Computed values

r²SCAN+rVV10 predicts that InPu2Cl6 (P-31m) has a net magnetization of 0.44 T.
r2SCAN gives the Zr_Hf-Va_O associate in m-HfO2 a minimum computed energy of the pair at 4.87 Å relative to the pair at its shortest separation (total charge +2) of 0.03 eV and a minimum computed energy of the pair at 4.98 Å relative to the pair at its shortest separation (total charge +2) of 0.04 eV.
r2SCAN predicts that HfNbV4 (F-43m) has a V–V nearest-neighbor distance of 2.54 Å, a Hf–V nearest-neighbor distance of 2.99 Å and a Nb–V nearest-neighbor distance of 2.99 Å.
PET-OMat-S (machine-learned potential) gives Pd2PtAl3 (P4/mmm, tetragonal) a formation energy from the elements of -0.9 eV per atom.
r2SCAN predicts that the (103) surface of Li2Zr3Pt2AuIn3 (I-4m2) (remark: may be polar) has a surface energy σ of 1.6 J m⁻².
r2SCAN predicts that Zr5CuSn3 (P63/mcm, hexagonal) has a V/N of 21 Å³/atom.
r2SCAN gives the (10-10) surface of Ba2MgH6 (P-3m1) (ending in BaH over 2 H) an energy of occupied surface states above the valence band maximum of 0.11 eV and an isotropic surface stress f (tensile positive) of 0.3 N/m.
r²SCAN+U predicts that FeAl2TeO8 (Cmmm) (at 300 K) has a median vg of heat-carrying phonons along the κ_max direction of 4.2 km s⁻¹ and a median lifetime of phonons carrying heat along the best-conducting direction of 12 ps.
PBEsol gives PbSnTe2 (R3m, rhombohedral) a V/N of 33 Å³/atom.
r²SCAN+rVV10 predicts that Zn3MnS4 (P3m1) has a K0 of 76 GPa.
r²SCAN+U gives Na4CrO5 (I4) a K0 of 51 GPa.
r2SCAN gives HfTi2NiPd3As4 (Pm) an unscreened plasma frequency of 0.84 eV, a Fermi velocity vF (rms) of 1.90 ×10⁵ m/s, a ρ0 × λ of 146 ×10⁻¹⁶ Ω m², a lowest free-carrier plasma energy of 0.55 eV, a largest intraband plasma frequency of 1.05 eV and a best-axis ρλ of 95.4 ×10⁻¹⁶ Ω m².
HSE06 gives the B_C-Va_Si associate in 4H-SiC (remark: B_C–v_Si(0) can rearrange into a lower defect; B_C–v_Si can rearrange into a lower defect; v_Si can rearrange into a lower defect) an E_bind (positive means attraction) for (B_C-Va_Si)^× formed from B_C^× + Va_Si^× of 1.91 eV.
r2SCAN predicts that CuAlCr4Se8 (F-43m, cubic) has an avg. Bader charge (Cu) of 0.47 e, an avg. Bader charge (Al) of 2.21 e, an avg. Bader charge (Cr) of 1.27 e and an avg. Bader charge (Se) of -0.97 e.
r2SCAN predicts that Sm4GaSbS9 (Aea2, orthorhombic) has a n(Sm 5d) per atom summed over filled states of 1.8, a n(Ga 4s) per atom summed over filled states of 1.0, a gallium 4s band centre (filled states only, valence band top at zero) of -7.38 eV, a n(Ga 4p) per atom summed over filled states of 1.7, a n(Sb 5s) per atom summed over filled states of 1.8 and an antimony 5s band centre (filled states only, valence band top at zero) of -8.00 eV.
r2SCAN predicts that Ca5LaAg6 (Cmmm, orthorhombic) has a principal EFG component Vzz at the La site of 1.69 ×10²¹ V/m², a quadrupole asymmetry parameter for lanthanum of 0.81, a magnitude of the La quadrupole coupling constant of 8.43 MHz and a maximum lanthanum nuclear quadrupole resonance (NQR) frequency of 1.68 MHz.